Computed values

r2SCAN meta-GGA predicts that Zn4Pt3Ir (P4/mmm) has a G of 66.8 GPa, a Young's modulus of 181 GPa, a ν of 0.35, a density of 15.4 g/cc, a bulk modulus of elasticity of 201 GPa and an A^U of 1.7.
r2SCAN meta-GGA gives FePrO4 (P21/c) (remark: 4f moments left out) a net magnetic moment μ of 0.00 μB/atom.
SCAN predicts that Nb3Al4 (Immm) has an electronic DOS in a window of about ±0.2 eV centered on the Fermi energy of 0.502 states/eV per atom.
r2SCAN+rVV10 gives NpCs5Se6 (C2/m) a ΔEf of -1.27 eV per atom.
r2SCAN+DMFT at 600 K with a fixed double counting and no 4f levels on trivalent Ce predicts that Co9CeGe4 (I4/mcm) has a DMFT-calculated linear absorption coefficient for 5000 nm light of 29.8 per μm, a PM-phase bandgap Eg in the DMFT calculation of optical spectra of 0.0 eV, a conductivity spectral weight from 0 to 0.5 eV in DMFT, normalised to its band-theory value of 90 %, a reflectivity at 5000 nm (DMFT) of 85 % and a DMFT solar absorptance of a flat surface of 41.1 %.
r2SCAN+rVV10 with HSE06 band edges gives As incorporated on the S sublattice in 2H-molybdenum disulfide (P63/mmc) (optimal growth conditions for forming the defect) a ΔEf(q = 0) with the Fermi energy at the VBM of 0.97 eV and a ΔEf(q = -1) with the Fermi energy at the VBM of 1.06 eV.
HSE06 hybrid DFT predicts that a F–Sb defect pair (F_O–Sb_Sn) in cassiterite (tin dioxide) (remark: shallow levels aren't counted) has a most favorable charge state for all EF from VBM to CBM of 2 e.
r2SCAN meta-GGA gives IrGaO4 (I41md) a maximum local magnetic moment of 0.52 Bohr magnetons, a saturation magnetization of 0.00 T, a magnitude of the spin polarization at the Fermi level of 0.00 % and an E(lowest non-FM order) − E(FM) of -18.7 meV per magnetic atom.
r2SCAN meta-GGA gives the GaMgNO(100) surface (Pca21) (11.2 Å thick layer) an E_vac − E_CBM of 3.05 eV.
r2SCAN+rVV10 gives AgLaBaTeS2 (Cmcm) (remark: without LO-TO splitting) an ω_max(Γ) of 248 1/cm.
r2SCAN meta-GGA gives Pt4Mg3Sc2 (C2/m) a width of the energy range where the principal components of Re ε differ in sign of 0.00 eV and a mean interband ε″ (800–2500 nm) of 49.
r2SCAN+rVV10 shifted to the HSE06 gap predicts that ErTbTl2Se4 (P2/m) (remark: 4f levels left out) has a calculated onset–gap separation (E_onset − E_gap) of 1.25 eV, a threshold energy for direct absorption of 10 per micrometer of 3.45 eV, a direct absorption coefficient at 589 nm of 0.0075 per μm and an ideal solar cell efficiency η (thickness L = 0.5 μm, direct absorption) of 3.5 %.
r2SCAN+rVV10 gives In incorporated on the Zn sublattice in Zn2Ni7Ca3 (C2/m) (site fraction 1/6) an electronic DOS in a window of about ±0.4 eV centered on the Fermi energy of 0.734 states/eV per atom.
r2SCAN meta-GGA predicts that TiCsO6I (P312) has a lowest zone-centre optic mode frequency (negative when imaginary) of 55.53 1/cm, a one-third of the trace of the high-frequency dielectric tensor of 3.311, a direction-averaged n(0) of 1.819 and a birefringence (ne − no) of -0.337.
PBEsol+DMFT predicts that D03 triiron aluminide (biaxial ε∥ = -1%, (111) plane) has a maximum PM-phase persistent d-shell moment of 2.181 Bohr magnetons and a largest equal-time local magnetic moment of any d shell of 2.518 Bohr magnetons.
r2SCAN + spin-orbit coupling gives n-type carriers in VCa3N3 (Cmcm) (remark: The undoped crystal's own electrons and holes change the coefficient by 10 μV/K or more up to 10¹⁹ per cm³ at 900 K, and the second set's often at heavier doping and lower temperature too. Those values hang on the gap, and on giving electrons and holes the same relaxation time. r2SCAN usually makes a gap too narrow. HSE06 gives these bands a gap of 1.89 eV) a peak thermoelectric power factor per relaxation time at room temperature of 11 ×10¹⁰ W/(m K² s), a peak thermoelectric power factor per relaxation time at 600 K of 34 ×10¹⁰ W/(m K² s) and a peak thermoelectric power factor per relaxation time at 900 K of 47 ×10¹⁰ W/(m K² s).
r2SCAN+rVV10 gives HoNa3Cl6 (P21/c) a G of 12.2 GPa, a Young's modulus of 31.5 GPa, a ν of 0.29, a density of 3.07 g/cc, a bulk modulus of elasticity of 24.8 GPa and an A^U of 0.42.
HSE06+D3 predicts that CdAg2SiTe4 (I-4) has a calculated electronic band gap of 1.64 eV.
r2SCAN+rVV10 predicts that Re(0001) on Zr-terminated orthorhombic perovskite-structured SrZrO3(101) (remark: this method failed a lab check: a work of adhesion's change between two substrates) has a work of separation of 1.52 J/m², an interfacial work of adhesion (bounded above by 2γ of the metal) of 1.52 J/m² and an equilibrium wetting angle θeq of 122 deg.
a learned potential, harmonic, on a structure that the potential relaxed and DFT didn't predicts that RbBiMo2O8 (P-3m1) has a MLIP-predicted lowest ω_opt(Γ) (< 0 if imaginary) of -46 1/cm, a ML-potential frequency of the top Gamma-point phonon excluding the LO shift of 950 1/cm, a lowest phonon frequency at cell-doubling wavevectors from a machine-learning potential (negative if imaginary) of -39 1/cm, an imaginary soft-mode frequency from an ML potential (most negative value, 0 if none) of -46 1/cm and a highest phonon frequency from a machine-learned interatomic potential of 963 1/cm.
r2SCAN meta-GGA predicts that Zn23Y6 (Fm-3m) has a max. phonon frequency of 230 1/cm, a phonon band centre of 137 1/cm, a Debye temperature θD from the average phonon frequency of 264 K, a maximum phonon gap of 0 1/cm, a zero-point energy correction of 25.6 meV per atom and a specific heat at constant volume at 298 K of 0.341 kJ/(kg K).
r2SCAN meta-GGA predicts that chursinite (Hg3AsO4) has an in-plane conduction-band effective mass of 0.23 m_e, an electron effective mass mn* (density of states) of 0.28 m_e, a Nc at room temperature of 3.7e+18 cm⁻³, an energy offset of the second conduction band from the first of 1.37 eV, an effective mass of a hole (m*h) of 0.71 m_e and a mh* (∥ layers) of 1.1 m_e.
r2SCAN meta-GGA predicts that Y6Al3O (Cmc21) (remark: the magnetic order is undecided) has a maximum local magnetic moment of 0.07 Bohr magnetons, a saturation magnetization of 0.03 T and a magnitude of the spin polarization at the Fermi level of 9 %.
r2SCAN+rVV10 gives Ba2Rb2CsBr7 (Imm2) a ΔEf of -2.17 eV per atom.